1. CsCl-type lithium auride (Pm-3m): r²SCAN intraband plasma frequency 7.76 eV, root-mean-square Fermi velocity 12.3 ×10⁵ m/s, λ × ρ0 10.6 ×10⁻¹⁶ Ω m²
2. Sr2MgPt4Sn3 (P-4m2): r²SCAN intraband plasma frequency 4.43 eV, root-mean-square Fermi velocity 5.75 ×10⁵ m/s, λ × ρ0 15.2 ×10⁻¹⁶ Ω m², lowest plasma frequency ωp 3.68 eV, max. plasma freq. 4.76 eV, ρλ product along the best axis 12.9 ×10⁻¹⁶ Ω m²
3. calcium silver germanide CaAg2Ge (Cmc2_1): r²SCAN intraband plasma frequency 3.22 eV, root-mean-square Fermi velocity 4.88 ×10⁵ m/s, λ × ρ0 25.1 ×10⁻¹⁶ Ω m², lowest plasma frequency ωp 3.08 eV, max. plasma freq. 3.35 eV, ρλ product along the best axis 23.5 ×10⁻¹⁶ Ω m²
4. Mg-Pt compound Mg8Pt (I4/mmm): r²SCAN intraband plasma frequency 5.93 eV, root-mean-square Fermi velocity 9.39 ×10⁵ m/s, λ × ρ0 13.8 ×10⁻¹⁶ Ω m², lowest plasma frequency ωp 5.63 eV, max. plasma freq. 6.48 eV, ρλ product along the best axis 11.8 ×10⁻¹⁶ Ω m²
5. LaPd4Sb (Cmmm): r²SCAN intraband plasma frequency 4.47 eV, root-mean-square Fermi velocity 5.72 ×10⁵ m/s, λ × ρ0 15.2 ×10⁻¹⁶ Ω m², lowest plasma frequency ωp 3.47 eV, max. plasma freq. 4.92 eV, ρλ product along the best axis 12.2 ×10⁻¹⁶ Ω m²
6. fluorite-type praseodymium dihydride: r²SCAN intraband plasma frequency 4.25 eV, root-mean-square Fermi velocity 6.17 ×10⁵ m/s, λ × ρ0 17.0 ×10⁻¹⁶ Ω m²
7. Ca-Ag-Bi compound Ca5Ag2Bi5 (C2/m): r2SCAN+rVV10 intraband plasma frequency 2.27 eV, root-mean-square Fermi velocity 4.53 ×10⁵ m/s, λ × ρ0 47.4 ×10⁻¹⁶ Ω m², lowest plasma frequency ωp 1.72 eV, max. plasma freq. 3.07 eV, ρλ product along the best axis 28.0 ×10⁻¹⁶ Ω m²
8. Sr2Pt4In3Ge (P-4m2): r²SCAN intraband plasma frequency 4.26 eV, root-mean-square Fermi velocity 6.18 ×10⁵ m/s, λ × ρ0 17.4 ×10⁻¹⁶ Ω m², lowest plasma frequency ωp 2.76 eV, max. plasma freq. 4.84 eV, ρλ product along the best axis 13.7 ×10⁻¹⁶ Ω m²
9. Ca2PdPt4Ge3 (P-4m2): r²SCAN intraband plasma frequency 3.54 eV, root-mean-square Fermi velocity 4.65 ×10⁵ m/s, λ × ρ0 19.8 ×10⁻¹⁶ Ω m², lowest plasma frequency ωp 2.92 eV, max. plasma freq. 3.81 eV, ρλ product along the best axis 16.7 ×10⁻¹⁶ Ω m²
10. nickel manganese vanadium sulfide NiMnVS4 (Imma): r²SCAN intraband plasma frequency 1.23 eV, root-mean-square Fermi velocity 1.96 ×10⁵ m/s, λ × ρ0 69.1 ×10⁻¹⁶ Ω m², lowest plasma frequency ωp 1.03 eV, max. plasma freq. 1.33 eV, ρλ product along the best axis 59.5 ×10⁻¹⁶ Ω m²
11. Sc2ZrRu5Si2 (P4/mbm): r²SCAN intraband plasma frequency 3.57 eV, root-mean-square Fermi velocity 3.45 ×10⁵ m/s, λ × ρ0 14.4 ×10⁻¹⁶ Ω m², lowest plasma frequency ωp 3.21 eV, max. plasma freq. 4.20 eV, ρλ product along the best axis 10.8 ×10⁻¹⁶ Ω m²
12. Ca-Pd-Au-Sn compound Ca2Pd4AuSn3 (P-4m2): r²SCAN intraband plasma frequency 4.75 eV, root-mean-square Fermi velocity 6.18 ×10⁵ m/s, λ × ρ0 14.1 ×10⁻¹⁶ Ω m², lowest plasma frequency ωp 3.31 eV, max. plasma freq. 5.33 eV, ρλ product along the best axis 11.1 ×10⁻¹⁶ Ω m²
13. Sr-Rh-Zn compound SrRhZn11 (C2/m): r²SCAN intraband plasma frequency 4.80 eV, root-mean-square Fermi velocity 6.20 ×10⁵ m/s, λ × ρ0 14.6 ×10⁻¹⁶ Ω m², lowest plasma frequency ωp 3.66 eV, max. plasma freq. 5.54 eV, ρλ product along the best axis 11.9 ×10⁻¹⁶ Ω m²
14. Hf2CuAuGa2 (P3m1): r²SCAN intraband plasma frequency 2.60 eV, root-mean-square Fermi velocity 4.31 ×10⁵ m/s, λ × ρ0 35.9 ×10⁻¹⁶ Ω m², lowest plasma frequency ωp 2.01 eV, max. plasma freq. 2.84 eV, ρλ product along the best axis 31.6 ×10⁻¹⁶ Ω m²
15. Mg-Ag-Au compound Mg2AgAu2 (C2/m): r²SCAN intraband plasma frequency 7.58 eV, root-mean-square Fermi velocity 12.2 ×10⁵ m/s, λ × ρ0 10.8 ×10⁻¹⁶ Ω m², lowest plasma frequency ωp 6.88 eV, max. plasma freq. 8.12 eV, ρλ product along the best axis 9.73 ×10⁻¹⁶ Ω m²
16. Sr-Ir-Pd-Ga compound Sr2Ir3PdGa4 (P-4m2): r²SCAN intraband plasma frequency 3.70 eV, root-mean-square Fermi velocity 5.14 ×10⁵ m/s, λ × ρ0 19.3 ×10⁻¹⁶ Ω m², lowest plasma frequency ωp 3.07 eV, max. plasma freq. 3.97 eV, ρλ product along the best axis 16.5 ×10⁻¹⁶ Ω m²
17. yttrium nickel arsenide YNi4As (Cmmm): r²SCAN intraband plasma frequency 4.46 eV, root-mean-square Fermi velocity 3.90 ×10⁵ m/s, λ × ρ0 10.6 ×10⁻¹⁶ Ω m², lowest plasma frequency ωp 3.85 eV, max. plasma freq. 4.98 eV, ρλ product along the best axis 9.46 ×10⁻¹⁶ Ω m²
18. Mg-Pd-Au-Sn compound Mg5PdAu2Sn2 (P4/mbm): r²SCAN intraband plasma frequency 5.43 eV, root-mean-square Fermi velocity 8.71 ×10⁵ m/s, λ × ρ0 15.8 ×10⁻¹⁶ Ω m², lowest plasma frequency ωp 4.93 eV, max. plasma freq. 6.31 eV, ρλ product along the best axis 11.8 ×10⁻¹⁶ Ω m²
19. Fe2Co4Ge2C (I4/mmm): r²SCAN intraband plasma frequency 1.51 eV, root-mean-square Fermi velocity 2.07 ×10⁵ m/s, λ × ρ0 47.7 ×10⁻¹⁶ Ω m², lowest plasma frequency ωp 1.24 eV, max. plasma freq. 1.62 eV, ρλ product along the best axis 41.8 ×10⁻¹⁶ Ω m²
20. rhodium beryllium arsenide Rh6Be5As (Cmmm): r²SCAN intraband plasma frequency 6.34 eV, root-mean-square Fermi velocity 8.87 ×10⁵ m/s, λ × ρ0 11.2 ×10⁻¹⁶ Ω m², lowest plasma frequency ωp 6.05 eV, max. plasma freq. 6.52 eV, ρλ product along the best axis 10.4 ×10⁻¹⁶ Ω m²
21. Ba4As (Fdd2): r2SCAN+rVV10 intraband plasma frequency 0.33 eV, root-mean-square Fermi velocity 1.42 ×10⁵ m/s, λ × ρ0 689 ×10⁻¹⁶ Ω m², lowest plasma frequency ωp 0.27 eV, max. plasma freq. 0.41 eV, ρλ product along the best axis 503 ×10⁻¹⁶ Ω m²
22. La5Ge3S (P63/mcm): r²SCAN intraband plasma frequency 1.40 eV, root-mean-square Fermi velocity 2.07 ×10⁵ m/s, λ × ρ0 56.7 ×10⁻¹⁶ Ω m², lowest plasma frequency ωp 1.34 eV, max. plasma freq. 1.52 eV, ρλ product along the best axis 43.6 ×10⁻¹⁶ Ω m²
23. yttrium cobalt gallium germanide YCoGa3Ge (I4mm): r²SCAN intraband plasma frequency 3.39 eV, root-mean-square Fermi velocity 5.41 ×10⁵ m/s, λ × ρ0 24.2 ×10⁻¹⁶ Ω m², lowest plasma frequency ωp 1.71 eV, max. plasma freq. 3.97 eV, ρλ product along the best axis 17.9 ×10⁻¹⁶ Ω m²
24. CaMn7O12 (Im-3): r2SCAN+U intraband plasma frequency 2.83 eV, root-mean-square Fermi velocity 5.06 ×10⁵ m/s, λ × ρ0 31.3 ×10⁻¹⁶ Ω m², transport spin polarization Pt 100 %
25. titanium tungsten indium carbide Ti4W2In3C3 (C2/c): r²SCAN intraband plasma frequency 2.72 eV, root-mean-square Fermi velocity 3.29 ×10⁵ m/s, λ × ρ0 23.9 ×10⁻¹⁶ Ω m², lowest plasma frequency ωp 1.76 eV, max. plasma freq. 3.14 eV, ρλ product along the best axis 18.5 ×10⁻¹⁶ Ω m²
26. lanthanum nickel silicide La2Ni3Si2 (P2_1/c): r²SCAN intraband plasma frequency 1.76 eV, root-mean-square Fermi velocity 1.99 ×10⁵ m/s, λ × ρ0 34.1 ×10⁻¹⁶ Ω m², lowest plasma frequency ωp 1.53 eV, max. plasma freq. 2.02 eV, ρλ product along the best axis 27.1 ×10⁻¹⁶ Ω m²
27. Y-Rh-Pt compound YRhPt (Imma): r²SCAN intraband plasma frequency 4.10 eV, root-mean-square Fermi velocity 3.90 ×10⁵ m/s, λ × ρ0 12.6 ×10⁻¹⁶ Ω m², lowest plasma frequency ωp 3.81 eV, max. plasma freq. 4.35 eV, ρλ product along the best axis 11.9 ×10⁻¹⁶ Ω m²
28. La4GeBiSe2 (P2/m): r2SCAN+rVV10 intraband plasma frequency 3.11 eV, root-mean-square Fermi velocity 6.24 ×10⁵ m/s, λ × ρ0 31.9 ×10⁻¹⁶ Ω m², lowest plasma frequency ωp 2.99 eV, max. plasma freq. 3.21 eV, ρλ product along the best axis 30.4 ×10⁻¹⁶ Ω m²
29. calcium bismuth oxide Ca2BiO4 (Pbam): r²SCAN intraband plasma frequency 1.88 eV, root-mean-square Fermi velocity 2.52 ×10⁵ m/s, λ × ρ0 36.6 ×10⁻¹⁶ Ω m², lowest plasma frequency ωp 1.43 eV, max. plasma freq. 2.37 eV, ρλ product along the best axis 22.9 ×10⁻¹⁶ Ω m²
30. Zr-Cu compound Zr3Cu (Cmcm): r²SCAN intraband plasma frequency 2.59 eV, root-mean-square Fermi velocity 2.20 ×10⁵ m/s, λ × ρ0 17.3 ×10⁻¹⁶ Ω m², lowest plasma frequency ωp 2.33 eV, max. plasma freq. 3.02 eV, ρλ product along the best axis 13.3 ×10⁻¹⁶ Ω m²
31. La-Ta-Co compound LaTaCo (P4/nmm): r²SCAN intraband plasma frequency 4.74 eV, root-mean-square Fermi velocity 4.79 ×10⁵ m/s, λ × ρ0 11.0 ×10⁻¹⁶ Ω m², lowest plasma frequency ωp 4.53 eV, max. plasma freq. 4.84 eV, ρλ product along the best axis 10.7 ×10⁻¹⁶ Ω m²
32. strontium magnesium silicide SrMg5Si2 (Immm): r²SCAN intraband plasma frequency 2.41 eV, root-mean-square Fermi velocity 4.20 ×10⁵ m/s, λ × ρ0 38.9 ×10⁻¹⁶ Ω m², lowest plasma frequency ωp 2.07 eV, max. plasma freq. 2.64 eV, ρλ product along the best axis 33.5 ×10⁻¹⁶ Ω m²